* LaY4ScO9 [Cm]: WC theoretical band gap 3.6 eV
* ScPdP [F-43m]: PBEsol lowest optical phonon at the zone centre (negative if imaginary) 229.3 cm⁻¹, birefringence (extraordinary less ordinary index) 0.000
* Sr4Hf3SnO12 [P-1]: r²SCAN hole mass (at 18° from [1−10]) 3.4 m_e, hole mass (at 17° from the normal to the ab plane) 4.0 m_e, hole mass (at 25° from [110]) 5.3 m_e
* Cu2ZnSiTe2S2 [C2]: HSE06+D3 net magnetic moment 0.0 μB per atom
* Ag4AuIn [Cmmm]: r²SCAN mean Bader basin volume (Ag) 17.4 Å³, mean Bader basin volume (Au) 21.4 Å³, mean Bader basin volume (In) 17.1 Å³
* HgZn4Te5 [I-4m2], at 4 GPa: Stillinger-Weber (force field) lowest optical phonon at the zone centre (negative if imaginary) 41.05 cm⁻¹
* CeWO4Br [Pc]: r²SCAN+U energy above hull 0.0 meV/atom, density 6.72 g/cm³
* Y4RhSn [C2/c]: r²SCAN field gradient Vzz (Rh) 7.97 ×10²¹ V/m², field gradient's asymmetry (Rh) 0.40, field gradient Vzz (Sn) 14.0 ×10²¹ V/m², field gradient's asymmetry (Sn) 0.12
* SrGa2Si2As2 [R-3m], wavelength: 850, thickness: 1000, diameter: 20, bias: 1, gap: HSE06, bands: hse06: a photodiode's simulation (drift-diffusion, with HSE06's gap and carriers and r²SCAN+rVV10's spectrum) photodiode bandwidth 19.12 GHz, quantum efficiency at 850 nm 70 %, bandwidth-efficiency product 13.30 GHz, saturation current density 1850.6 A/cm²
* CePt2Zn3 [P6/mmm]: PBEsol net magnetic moment 0.1 μB per atom
* Np3HfZr2N6 [C2/m]: r²SCAN states at Fermi level with spin-orbit coupling 0.43 per eV per atom
* Fe2As [P4/nmm]: r²SCANh formation energy 0.0 eV per atom